DFT results

At the DFT (LDA) level, LaZnCu4 (F-43m, cubic) shows a formation energy of -0.14 eV per atom. According to DFT-r2SCAN, Ag4CdP12 (Pbcn, orthorhombic) has a volume of 19.5 Å³ per atom.